{"compound": "GeSi", "space_group": "C2/m, No. 12", "method": "r2SCAN", "average partial charge on germanium by Bader partitioning [e]": -0.25, "average partial charge on silicon by Bader partitioning [e]": 0.25}
{"compound": "CuBr3", "space_group": "P-1, No. 2", "method": "r²SCAN+rVV10", "density of states at the Fermi energy [per eV per atom]": 0.19}